Within r2SCAN, the (001) surface of La5MgRe3O16 [P-1] (ending in half a plane of La over O) is found to have a directionally averaged tensile surface stress of -0.4 N/m.
Within r2SCAN+rVV10 with HSE06 band edges, Pbam Ca2SnO4(010) on Pnma LaGaO3(110) is found to have a hole barrier from Ca2SnO4 into LaGaO3 of -0.06 eV and an electron barrier from LaGaO3 into Ca2SnO4 of -1.09 eV.